Computed values

According to SCAN, MnWO₄ (P2/c) has a conventional cell volume of 135.6 Å³ and a number of atoms in the cell of 12.